cubic SmAg2In in Fm-3m, No. 225 / DFT-r2SCAN / minimum silver–indium bond distance d_min 3.04 Å / minimum samarium–silver bond distance d_min 3.04 Å
tetragonal Ca2NiIr3As4 in P-4m2, No. 115 / DFT-r2SCAN / minimum iridium–arsenic bond distance d_min 2.44 Å / minimum nickel–arsenic bond distance d_min 2.48 Å / minimum calcium–arsenic bond distance d_min 3.22 Å